Simulation summary

chalcopyrite CdSiAs<sub>2</sub> / r2SCAN+rVV10 / unit cell volume (16 atoms): 378.7 Å³ / volume per atom: 23.67 Å³
monoclinic Tm<sub>5</sub>OsTe<sub>4</sub> in C2/m, #12 / r2SCAN+rVV10 / unit cell volume: 550.8 Å³ / number of atoms in the cell: 20 / volume per atom: 27.54 Å³
monoclinic Co<sub>3</sub>RhAs<sub>4</sub> in Pm, #6 / PET-OMat-S (machine-learned potential) / volume of the conventional unit cell (Z = 1): 112.8 Å³
InGaAlP3 in Imm2 / PBE / unit cell volume: 271.0 Å³ / number of formula units Z: 2
trigonal Cd<sub>2</sub>ZnTe<sub>3</sub> in P3m1, #156 / HSE06 / volume of the unit cell: 199.2 Å³ / number of formula units Z: 1
tetragonal Nb<sub>2</sub>WMo in P4mm, #99 / r²SCAN / unit cell volume (4 atoms): 66.97 Å³
Cr3Ir in Pm-3n / r2SCAN+rVV10 / volume of the conventional unit cell (8 atoms): 97.16 Å³
rhombohedral Ca<sub>3</sub>P<sub>2</sub>O<sub>8</sub> in R-3m, #166 / MACE-MPA-0 (machine-learned potential) / unit cell volume (hexagonal axes): 463.2 Å³ / number of atoms in the cell: 39 / volume per atom: 11.88 Å³
rhombohedral CdMoF<sub>6</sub> in R-3, #148 / PBEsol / unit cell volume (hexagonal axes, Z = 3): 358.7 Å³ / volume per atom: 14.95 Å³
orthorhombic Li<sub>3</sub>VS<sub>2</sub>Se<sub>2</sub> in Cmm2, #35 / PBEsol / unit cell volume: 429.6 Å³ / number of atoms in the cell: 16
trigonal MgGeTeO<sub>6</sub> in P312, #149 / r²SCAN / unit cell volume: 97.29 Å³ / number of atoms in the cell: 9 / volume per atom: 10.81 Å³
triclinic Ag<sub>2</sub>Zn<sub>2</sub>AlGaTe<sub>6</sub> in P1, #1 / PET-MAD-S 1.6 (machine-learned potential) / volume of the conventional unit cell: 360.7 Å³ / number of formula units Z: 1
cubic Fr<sub>2</sub>TlAlCl<sub>6</sub> in Fm-3m, #225 / r2SCAN+rVV10 / unit cell volume (Z = 4): 1230 Å³ / volume per atom: 30.74 Å³
cubic Mn<sub>3</sub>CoGe in P2<sub>1</sub>3, #198 / r²SCAN / unit cell volume: 264.0 Å³ / number of atoms in the cell: 20
trigonal Ta<sub>4</sub>CN in P-3m1, #164 / r²SCAN / unit cell volume (Z = 1): 81.48 Å³
monoclinic BaSi<sub>2</sub>O<sub>5</sub> in P2<sub>1</sub>/c, #14 / r²SCAN / cell volume (Z = 4): 376.3 Å³ / volume per atom: 11.76 Å³